First-principles data

We ran DFT (r2SCAN) on Ca3Cr2Si3O12 garnet and found that its spin moment per Cr atom is 2.44 Bohr magnetons.
We ran AM05 on orthorhombic heptachromium tricarbide and found that its spin moment per Cr atom is 0.00 Bohr magnetons.